Calculated properties

DFT (r2SCAN) predicts that zinc-blende CdS (F-43m) has a band edge's slope at 300 K (valence edge at a fixed lattice) of 0.23 meV/K, a band edge's zero point shift (valence edge at a fixed lattice) of 51 meV and a band edge's shift at 300 K (valence edge at a fixed lattice) of 102 meV.
DFT (r2SCAN) gives ordered CdGeAs₀.₅P₁.₅ (C2, #5) a band edge's slope at 300 K (valence edge at a fixed lattice) of 0.06 meV/K, a band edge's zero point shift (valence edge at a fixed lattice) of 15 meV and a band edge's shift at 300 K (valence edge at a fixed lattice) of 25 meV.
DFT (r2SCAN) predicts that ZnTiO3 (Cmc21) has a band edge's slope at 300 K (conduction edge at a fixed lattice) of -0.38 meV/K, a band edge's zero point shift (conduction edge at a fixed lattice) of -343 meV and a band edge's shift at 300 K (conduction edge at a fixed lattice) of -399 meV.